Calculated properties

Compound, Symmetry, Case, Functional, Result
trigonal Sr3Mg2Cu2P4, "P-3m1, trigonal", -, r2SCAN, ΔE_hull 11 meV per atom; cohesive energy E_c 3.78 eV atom⁻¹; density 3.90 g/cm^3
LuCu2GeP, I4mm, -, HSE06, N(E) within ~0.2 eV of E_F 0.394 states/eV per atom
Y6Ge2PS3, C2/m, -, r2SCAN, free-carrier plasma frequency 3.24 eV; root mean square (RMS) electron velocity on the Fermi surface 7.21 ×10⁵ m/s; ρ·λ 34.2 ×10⁻¹⁶ Ω m²; smallest intraband plasma frequency 3.04 eV; highest plasma frequency ω_p in any direction 3.37 eV; product of resistivity and electron mean free path along the most favourable axis 30.8 ×10⁻¹⁶ Ω m²
ScCu4Zn, F-43m, -, r2SCAN, number of 3d electrons per scandium atom in filled states 2.1; occupied Sc 3d band centre relative to E_F -2.40 eV; number of 3d electrons per copper atom in filled states 9.8; occupied Cu 3d band centre relative to E_F -3.26 eV; number of 3d electrons per zinc atom in filled states 10; occupied Zn 3d band centre relative to E_F -7.38 eV
triclinic BaSrGeTe5, "P1, triclinic", -, MVS, N(E) within ~0.4 eV of E_F 0.086 states/eV per atom
trigonal BaMnAsO6, "P312, trigonal", -, r2SCAN+U, ε_1 at 633 nm 3.1; absorptive part ε_2 of the complex permittivity for 633 nm light 0.24
hexagonal NaTi2Se3, "P63/mmc, hexagonal", -, r2SCAN, maximum local magnetic moment 1.02 μ_B; saturation magnetisation μ_0M_s 0.00 T; magnitude of the spin polarization at the Fermi level 0.00 %; E(lowest non-FM order) − E(FM) -7 meV per magnetic atom
rhombohedral Y2S3, "R-3c, rhombohedral", -, r2SCAN+rVV10, V_zz(Y) 1.03 ×10²¹ V/m²; asymmetry parameter of the electric field gradient at Y 0.00; V_zz(S) -1.99 ×10²¹ V/m²; asymmetry parameter of the electric field gradient at S 0.13; magnitude of C_Q(S) 3.35 MHz; highest S NQR frequency 1.68 MHz
hexagonal YF3, "P63/m, hexagonal", for T = 600 K, r2SCAN, lattice thermal conductivity along the a axis within a single 100 nm grain 2.3 W/(m·K); lattice thermal conductivity along the b axis within a single 100 nm grain 2.3 W/(m·K); κ_L along c in a single 100 nm grain 4.2 W/(m·K)
film of P63/m PrBr3(10-11) on P63/mmc MoTe2(0001), -, -, r2SCAN+rVV10, work of separation 0.177 J m-2; shortest interfacial contact distance 3.62 Å; interface dipole -0.0341 eV
tetragonal Ca2PtSi2, "P4/mbm, tetragonal", -, r2SCAN, (ρλ)_max (worst transport axis) 57.2 ×10⁻¹⁶ Ω m²
Ag4HfTe4, I-42m, -, r2SCAN+rVV10, ΔE_f -0.32 eV atom⁻¹